{"compound": "tetragonal In-Sn-Bi compound InSn₂Bi", "space_group": "#122", "method": "r²SCAN+rVV10", "bulk modulus K [GPa]": 39}
{"compound": "monoclinic calcium holmium tantalum oxide (Ca₂HoTaO₆)", "space_group": "#14", "method": "r²SCANh", "remark": "without LO-TO splitting", "highest optical phonon frequency at Γ [1/cm]": 807}
{"compound": "La2VN3", "space_group": "C2/c", "method": "r2SCAN", "N_5d(EF) of La in states/(eV·La atom)": 0.33, "N_4f(EF) of La in states/(eV·La atom)": 0.078, "N_3d(EF) of V in states/(eV·V atom)": 0.69, "N_2p(EF) of N in states/(eV·N atom)": 0.077}
{"compound": "rhombohedral actinium iridium sulfide (Ac₄Ir₂S)", "space_group": "#166", "method": "r²SCAN+rVV10", "N_6d(EF) of Ac in states/(eV·Ac atom)": 0.17, "N_5f(EF) of Ac in states/(eV·Ac atom)": 0.023, "N_5d(EF) of Ir in states/(eV·Ir atom)": 0.020, "N_3p(EF) of S in states/(eV·S atom)": 0.012}
{"compound": "Y3P2S", "space_group": "Immm", "method": "r2SCAN", "electronic density of states at the Fermi level N(EF) [per eV per atom]": 0.24}
{"compound": "monoclinic potassium beryllium plutonium selenide (KBePuSe₃)", "space_group": "#11", "method": "r²SCAN+rVV10", "minimum beryllium–selenium bond distance d_min [Å]": 2.18, "minimum plutonium–selenium bond distance d_min [Å]": 2.88, "minimum potassium–selenium bond distance d_min [Å]": 3.28}
{"compound": "α-ferrous sulphate", "space_group": "#63", "expt.": "ordered moment 4.1 μB (CrVO4 type, for Fe)", "method": "r²SCAN+U", "largest on-site spin moment (sphere-integrated) [μB]": 3.46, "stabilization energy of the best altermagnetic state over the best competing magnetic state [meV per magnetic atom]": -1.5}
{"compound": "Na2VCl4", "space_group": "Cmmm", "method": "HSE06", "largest unsigned sphere-projected magnetic moment among vanadium sites [μB]": 2.52}
{"compound": "orthorhombic sodium nickel titanium oxide (Na₂NiTiO₄)", "space_group": "#57", "system": "(100) surface", "method": "r²SCAN+U", "specific surface energy [J m⁻²]": 1.09}
{"compound": "orthorhombic rubidium cadmium hydride (Rb₂CdH₄)", "space_group": "#62", "method": "r2SCAN", "energy above hull (E_hull) [meV per atom]": 0.0, "E_coh per atom [eV atom⁻¹]": 1.94, "density ρ [g cm⁻³]": 3.33}
{"compound": "hexagonal SnSTe", "space_group": "#186", "system": "uniaxial strain ε = +1% along [1-100]", "method": "r²SCAN+D3(BJ)", "lattice constant a [Å]": 3.922, "cell length c [Å]": 12.35, "density ρ [g cm⁻³]": 5.662, "average nearest-neighbor distance [Å]": 2.729, "minimum first-shell distance around Te [Å]": 2.884, "first-shell Te bond distance (max.) [Å]": 2.886}
{"compound": "trigonal strontium tin fluoride (SrSnF₆)", "space_group": "#149", "system": "+5.4% shear deformation between [11-20] and [1-100]", "method": "WC", "strain energy per atom [meV per atom]": 0.967, "tangential stress [GPa]": 0.327}
{"compound": "orthorhombic RbKMg₆Cd₂P₆", "space_group": "#42", "method": "PET-MAD-S 1.6+D3(BJ) (machine-learned potential)", "polycrystalline transverse sound velocity [km/s]": 2.521, "θD from elastic constants [K]": 291.0}
{"compound": "CaAcAgTe3", "space_group": "P21/m", "system": "Sr on Ag's site, in the growth that favours it most", "method": "r²SCAN+rVV10 with HSE06 band edges", "defect formation energy with EF halfway between the VBM and CBM [eV]": 2.31}
{"compound": "orthorhombic La-Co-In compound LaCoIn₂", "space_group": "#63", "method": "r2SCAN", "electronic density of states at the Fermi level N(EF) [per eV per atom]": 0.36}
{"compound": "triclinic C₂₀H₂₆N₄O₆S₂", "space_group": "#2", "method": "r²SCAN+rVV10 shifted to the HSE06 gap", "long-wavelength index of refraction": 1.83, "high-frequency dielectric constant ε∞": 3.36, "n(589 nm)": 1.96, "long-wavelength birefringence": 0.554, "optical birefringence at 589 nm": 0.796, "direct absorption onset at α = 1 μm⁻¹ [eV]": 3.02}
{"compound": "trigonal cadmium(II) iodide (CdI₂)", "space_group": "#164", "system": "nanosheet, 4 ML", "method": "HSE06+D3", "energy of cleavage [J m⁻²]": 0.14}
{"compound": "fluorite-type platinum dialuminide", "system": "uniaxial strain ε = -3.6% along [001]", "method": "PET-OMAD-S (machine-learned potential)", "lowest optical-branch frequency at the BZ center (negative for an imaginary mode) [1/cm]": 238.2}
{"compound": "monoclinic RbTl(CO₃)₂", "space_group": "#15", "method": "r2SCAN", "energy above hull (E_hull) [meV per atom]": 0.0, "E_coh per atom [eV atom⁻¹]": 4.94, "density ρ [g cm⁻³]": 4.88, "spin-orbit-corrected formation energy per atom [eV atom⁻¹]": -1.421}
{"compound": "monoclinic CaTa₂O(P₄O₁₃)(P₂O₇)", "space_group": "#12", "system": "Ca_Ta, 4g (0, 0.24, 0)", "method": "r²SCAN with HSE06 band edges", "remark": "further charges may be stable", "unpaired electron number in the q = 0 state": 1, "unpaired electron number in the q = -1 state": 2, "unpaired electron number in the q = -2 state": 1, "unpaired electron number in the q = -3 state": 0.00}
{"compound": "BaGe2Te5", "space_group": "I-42d", "method": "G₀W₀@r²SCAN (with r²SCAN's spin-orbit coupling added)", "minimum vertical band gap from one-shot GW with spin-orbit coupling [eV]": 1.46, "lowest direct bandgap relative to the fundamental bandgap (one-shot GW with spin-orbit interaction) [eV]": 0.04}
{"compound": "monoclinic rubidium lead copper sulfide (RbPbCuS₂)", "space_group": "#13", "method": "r²SCAN+rVV10", "EFG Vzz (Cu) [×10²¹ V/m²]": -11.2, "quadrupole asymmetry parameter for copper": 0.12, "absolute value of eQV_zz/h at the copper nucleus [MHz]": 59.5, "highest zero-field quadrupole resonance frequency of the Cu nuclei [MHz]": 29.8, "EFG Vzz (S) [×10²¹ V/m²]": -4.12, "quadrupole asymmetry parameter for sulfur": 0.21}
{"compound": "KNa3U2Se6", "space_group": "C2/m", "method": "r²SCAN+rVV10 shifted to the HSE06 gap", "calculated absorption edge offset above Eg [eV]": 0.03, "direct absorption onset at α = 10 μm⁻¹ [eV]": 2.91, "589 nm absorption coefficient due to k-conserving transitions [per μm]": 0.00, "ideal PCE at 0.5 μm absorber thickness (direct transitions only) [%]": 11.0}
{"compound": "monoclinic strontium silver chloride (Sr₂AgCl₆)", "space_group": "#14", "method": "HSE06", "largest unsigned sphere-projected magnetic moment among silver sites [μB]": 0.41, "largest unsigned sphere-projected magnetic moment among chlorine sites [μB]": 0.13}
{"compound": "triclinic disilver dimolybdate", "method": "r2SCAN", "Ag 4d electron count per atom (filled states)": 9.8, "mean energy of the filled silver 4d states measured from the valence band edge [eV]": -1.93, "Mo 4d electron count per atom (filled states)": 3.4, "mean energy of the filled molybdenum 4d states measured from the valence band edge [eV]": -5.13, "O 2p electron count per atom (filled states)": 4.8, "mean energy of the filled oxygen 2p states measured from the valence band edge [eV]": -3.65}
{"compound": "columbite-type cadmium metavanadate", "method": "r2SCAN", "effective electron mass in the c direction [m0]": 2.1, "effective electron mass in the b direction [m0]": 3.1, "conduction-band effective mass along a [m0]": 9.4}
{"compound": "Zr₂InC MAX phase", "method": "optB86b-vdW", "elastic stiffness c33 [GPa]": 225, "elastic stiffness c44 [GPa]": 76.5, "elastic stiffness c66 [GPa]": 96.3}
{"compound": "Ba2SrWO6", "space_group": "C2/m", "system": "(110) surface", "method": "r2SCAN", "specific surface energy [J m⁻²]": 1.01}
{"compound": "a-Ti₁₇La₁₂.₄Hf₆O₆₄.₆", "method": "r²SCAN+rVV10", "remark": "a learned potential made the glass", "density ρ [g cm⁻³]": 5.87}
{"compound": "orthorhombic Ca-La-Mg compound Ca₂La₃Mg₂", "space_group": "#65", "method": "r2SCAN", "minimum calcium–magnesium bond distance d_min [Å]": 3.42, "minimum lanthanum–magnesium bond distance d_min [Å]": 3.44, "shortest La–La bond length [Å]": 3.69}
{"compound": "tetragonal calcium ruthenium iridium germanide (Ca₂RuIr₃Ge₄)", "space_group": "#115", "method": "r2SCAN", "C_abs/V of a small sphere in water (400–700 nm) [μm²/μm³]": 20, "C_abs/V of a small sphere in water (700–1350 nm) [μm²/μm³]": 5.8}
{"compound": "orthorhombic Cr-Fe-Ga compound CrFe₄Ga", "space_group": "#74", "method": "r2SCAN", "shortest Fe–Fe bond length [Å]": 2.44, "minimum chromium–iron bond distance d_min [Å]": 2.51, "minimum iron–gallium bond distance d_min [Å]": 2.54}